{"compound": "CdGa₂SnAs₄", "space_group": "I4̄2m", "method": "TASK", "conduction-band effective mass [m0]": 0.05}